Calculated properties

Compound  Space group  Case  Theory  Remark  Result
Zr-Ti-Hf-Y-O glass (cation ratio Zr:Ti:Hf:Y = 47:31:11:11)  -  -  r²SCAN+rVV10  a learned potential made the glass  high-frequency dielectric constant 4.75; static permittivity ε_s 23.7
FrEuO2  P6_3/mmc  -  r²SCAN shifted to the HSE06 gap  -  real part of the refractive index at 589 nm with the electric field perpendicular to c 2.05; RI at 589 nm (along c) 1.92
Nb4MnSi  P4/mcc  -  r2SCAN  -  bulk elastic modulus 179 GPa
YSc2Ni  Pnma  -  r2SCAN  -  mean net atomic charge of Y from Bader analysis 1.14 e; mean net atomic charge of Sc from Bader analysis 0.80 e; mean net atomic charge of Ni from Bader analysis -2.74 e
Na4CdUO6  C2/m  -  r2SCAN  -  mean net atomic charge of Na from Bader analysis 0.87 e; mean net atomic charge of Cd from Bader analysis 1.24 e; mean net atomic charge of U from Bader analysis 2.89 e; mean net atomic charge of O from Bader analysis -1.27 e
CrCoAs  Pnma  -  r2SCAN  -  magnitude of C_Q(Co) 11.7 MHz; Co NQR frequency ν_NQR (highest line) 2.48 MHz; electric field gradient V_zz at As 4.38 ×10²¹ V/m²; electric field gradient asymmetry η at the arsenic nucleus 0.35; magnitude of C_Q(As) 32.9 MHz; As NQR frequency ν_NQR (highest line) 16.8 MHz
GaS  R-3m  -  G0W0 with the Wannier-Mott model (from r²SCAN)  with the binding by the Wannier-Mott model  lowest direct exciton energy (G0W0+BSE) 2.87 eV
CoRu7  P-6m2  -  r2SCAN  -  maximum local magnetic moment 1.44 μ_B; μ_0M_s 0.00 T; absolute value of the spin polarization at E_F 0.00 %; energy by which FM order is favored over the best competing order -39 meV per magnetic atom
BiCm3O3  C2/m  -  r²SCAN shifted to the HSE06 gap  -  long-wavelength index of refraction 3.43; high-frequency dielectric constant 11.8; n at 589 nm 3.68; Δn (long-wavelength limit) 1.029; Δn at 589 nm 0.962
Ba3Sn2  P4_32_12  tin vacancy, under the most favorable growth conditions for the defect  r²SCAN with HSE06 band edges  -  formation energy ΔE_f with the Fermi level at the center of the bandgap 1.38 eV
(21-31)-oriented Ba6MgF14 surface  R-3  -  r2SCAN  -  surface energy per unit area 0.30 J m⁻²
LaIr2O6  P-31m  -  r2SCAN  -  first-order pressure coefficient of the electronic gap -2.3 meV/GPa; theoretical band-gap deformation potential dE_g/d ln V 0.33 eV; theoretical direct-gap volume deformation potential a_V 0.63 eV; volume scaling exponent of the magnetic moment 0.24; bulk modulus under hydrostatic loading 145 GPa
Al2SiO5 glass  -  gallium replacing aluminum  HSE06  this method failed its lab check; a learned potential made the glass; HSE06 spreads holes too much in silica; the carrier often lies away from the defect  site-to-site spread (1σ) of the (+1/0) transition level above the valence band maximum 0.28 eV
Rh3InAl2  P4/mmm  -  r2SCAN  -  reflectance at a wavelength of 450 nm 46 %; reflectance at a wavelength of 550 nm 50 %; reflectance at a wavelength of 633 nm 51 %; reflectance at a wavelength of 650 nm 51 %
Ca3Ga3Si2  Cmcm  -  r2SCAN  -  C11 132 GPa; C12 29.3 GPa; C13 33.7 GPa; C22 92.8 GPa; C23 28.5 GPa; C33 86.0 GPa
wurtzite ZnO  P63mc  Cu on Zn's site next to N on O's site  PBE0  the host may rearrange around N_O(+3)  E_b (> 0 is attractive) for Cu_Zn^0 + N_O^3+ -> (Cu_Zn–N_O)^3+ 1.03 eV